Compound	Space group	Method	Result
Ga1 Ni1 Ta1	No. 63	r²SCAN	cell volume V 330.0 Å³; number of atoms in the cell 24
MnAl3	P42/mnm	r²SCAN	cell volume V (Z = 4) 260.0 Å³
Cs2Te3	Cmc21	GGA-PBEsol	cell volume V 851.9 Å³; number of atoms in the cell 20
Al3 B1 C7 Zr6	No. 160	r²SCAN	cell volume V (hexagonal axes) 650.2 Å³; number of formula units Z 3
La1 Sc2 Si3	No. 123	HSE	cell volume V (6 atoms) 119.7 Å³
Mo1 Pt2 Ta5	No. 115	r²SCAN	cell volume V (8 atoms) 135.5 Å³
In2NP	P3m1	PET-OMAD-S (machine-learned potential)	cell volume V 80.70 Å³; number of atoms in the cell 4; volume per atom 20.18 Å³
S5 Zr2	No. 166	r2SCAN+rVV10	cell volume V (hexagonal axes, Z = 6) 996.7 Å³
ordered Hf0.5Zr0.5N	No. 38	GGA-PBEsol	cell volume V (8 atoms) 92.65 Å³
Ga1 Si1 Ta2	No. 160	GGA-PBEsol	cell volume V (hexagonal axes, 12 atoms) 204.9 Å³
Cu1 O3 Zn2	No. 139	GGA-PBEsol	cell volume V 114.9 Å³; number of formula units Z 2
Bi1 Ga1 O2 Sr6	No. 123	r²SCAN	cell volume V (10 atoms) 270.2 Å³; volume per atom 27.02 Å³